Calculated properties

HSE06+D3 gives BiSbSe2Te (P2_1/m) a unit-cell volume of 301.4 Å³ and a number of formula units Z of 2.
r2SCAN predicts that La2Ni2O5 (Pbam) has a unit cell volume of 215.0 Å³ and a number of atoms in the cell of 18.
LDA predicts that Pd (Fm-3m) has a volume of the conventional unit cell (4 atoms) of 56.59 Å³ and a volume per atom of 14.15 Å³.
r2SCAN gives Mn2Be (I4/mcm) a volume of the conventional unit cell of 136.3 Å³ and a number of atoms in the cell of 12.
PBE gives HfNi4As2 (P42/mnm) a cell volume of 186.2 Å³ and a number of atoms in the cell of 14.
r2SCAN predicts that Mg2NF (I4_1/amd) has a unit-cell volume of 173.9 Å³ and a number of atoms in the cell of 16.
r2SCAN+rVV10 predicts that BaMg2Au3 (P4/mmm) has a cell volume V of 127.1 Å³, a number of formula units Z of 1 and a volume per atom of 21.19 Å³.
r2SCAN-L gives In5SbAs4 (I4/mmm) a unit cell volume of 486.9 Å³, a number of formula units Z of 2 and a volume per atom of 24.34 Å³.
PET-MAD-S 1.6 (machine-learned potential) predicts that Ba2Li2STeF2 (P4mm) has a volume of the conventional unit cell (Z = 1) of 178.3 Å³.
MACE-MPA-0 (machine-learned potential) gives AgBiCrMoO8 (I-4) a volume of the unit cell of 329.3 Å³, a number of atoms in the cell of 24 and a volume per atom of 13.72 Å³.
r2SCAN+rVV10 gives TiVCo2As2 (P-4m2) a unit cell volume (Z = 1) of 84.26 Å³.
MACE-MPA-0 (machine-learned potential) predicts that SnHg3Se4 (I-42m) has a unit-cell volume (Z = 2) of 533.2 Å³ and a volume per atom of 33.33 Å³.
r2SCAN+rVV10 predicts that Ni2Cu4InSb (P-4m2) has a volume of the unit cell (8 atoms) of 106.4 Å³.
r2SCAN+U gives KMnF6 (P-1) a cell volume V of 108.2 Å³ and a number of atoms in the cell of 8.
PBE gives BaAg2SnSe4 (I222) a cell volume V (Z = 2) of 473.8 Å³.
r2SCAN predicts that NaScB4 (P6/mmm) has a unit-cell volume (Z = 1) of 65.04 Å³ and a volume per atom of 10.84 Å³.
PBE predicts that ordered ScGe0.5Si0.5 (Amm2) has a cell volume V of 149.5 Å³ and a number of atoms in the cell of 8.
r2SCAN gives half-Heusler LuNiSb (F-43m) a unit cell volume of 242.2 Å³ and a number of formula units Z of 4.
r2SCAN predicts that Ba2Cd (I4/mmm) has a cell volume V of 284.7 Å³ and a number of atoms in the cell of 6.
MACE-MPA-0 (machine-learned potential) predicts that RbNaMgO2 (C2/c) has a unit-cell volume of 330.3 Å³ and a number of formula units Z of 4.
HSE03 gives ScNbIn (I4mm) a unit cell volume (Z = 2) of 124.9 Å³ and a volume per atom of 20.81 Å³.
PBEsol gives Hf2ZrSiO8 (Cmmm) a unit cell volume of 269.4 Å³ and a number of formula units Z of 2.
r2SCAN gives Ti4O5 (I4/m) a volume of the conventional unit cell of 180.2 Å³ and a number of formula units Z of 2.
r2SCAN gives Y6Fe16Co7 (Fm-3m) a cell volume (116 atoms) of 1725 Å³.